film of cubic CdTe(110) on orthorhombic MgB7(011) by r²SCAN+rVV10 → work of separation 1.20 J m⁻², d_min (film–substrate) 2.32 Å, interface dipole barrier -0.851 eV
Pm-3n V3Sn(110) on Fd-3m C(110), fit 2 by r²SCAN+rVV10 (remark: this method failed a lab check: work of separation) → work of separation 6.01 J m⁻²
interface between CuAu(101) and B-terminated ScB2(11−21) (aluminium diboride structure) by r²SCAN+rVV10 → work of separation 2.99 J m⁻², min(W_sep, 2γ_metal) 2.81 J m⁻², equilibrium contact angle 0 deg, interfacial separation 1.71 Å
film of cubic ZrO2(110) on cubic MgS(100), fit 2 by r²SCAN+rVV10 → work of separation 0.767 J m⁻², d_min (film–substrate) 2.00 Å, interface dipole barrier -0.805 eV
film of tetragonal PdSe(001) on tetragonal MgSiAs2(001) by r²SCAN+rVV10 → work of separation 1.49 J m⁻², d_min (film–substrate) 2.30 Å, interface dipole barrier 0.25 eV
film of cubic Rb2S(110) on rhombohedral SrCN2(01-12) by r²SCAN+rVV10 → work of separation 0.61 J m⁻², d_min (film–substrate) 2.89 Å, interface dipole barrier -0.54 eV
film of tetragonal CuInSe2(110) on cubic GeTe(110) by r²SCAN+rVV10 → work of separation 0.664 J m⁻², d_min (film–substrate) 2.69 Å, interface dipole barrier 0.187 eV
I4/mmm CaO2(001) on Fm-3m K2SnCl6(100) by r²SCAN+rVV10 → work of separation 0.19 J m⁻², d_min (film–substrate) 2.75 Å, interface dipole barrier 0.21 eV
film of Cu3Au-type PaIr3(110) on cubic MgAu(110) by r²SCAN+rVV10 → work of separation 3.33 J m⁻², d_min (film–substrate) 2.56 Å, ΔΦ (film relative to the substrate) 0.369 eV
film of monoclinic GeS2(001) on orthorhombic BaH2(001) by r²SCAN+rVV10 → work of separation 0.371 J m⁻², d_min (film–substrate) 2.35 Å, interface dipole barrier 1.12 eV
film of L12 CuAu3(111) on rhombohedral Bi2Se3(0001) by r²SCAN+rVV10 (remark: this method failed a lab check: work of separation) → work of separation 0.63 J m⁻²
NiAl(110) on Ta3N5(011) (pseudobrookite structure) by r²SCAN+rVV10 (remark: this method failed its lab check) → work of separation 1.68 J m⁻², min(W_sep, 2γ_metal) 1.68 J m⁻², equilibrium contact angle 99 deg
film of tetragonal Sn(110) on β-TeO3(0001) by r²SCAN+rVV10 (remark: this method failed a lab check: work of separation) → work of separation 3.43 J m⁻²
F-43m TiCoSb(110) on Pnma LaScO3(001) by r²SCAN+rVV10 → work of separation 2.32 J m⁻², d_min (film–substrate) 1.88 Å, interface dipole barrier 1.38 eV
film of hexagonal VP(10-10) on hcp Lu(0001) by r²SCAN+rVV10 → work of separation 3.10 J m⁻², d_min (film–substrate) 2.62 Å, ΔΦ (film relative to the substrate) 1.33 eV
Cmcm Zr3AlN(001) on I4/m Nb5Te4(100) by r²SCAN+rVV10 → work of separation 1.23 J m⁻², d_min (film–substrate) 2.62 Å, ΔΦ (film relative to the substrate) -0.0436 eV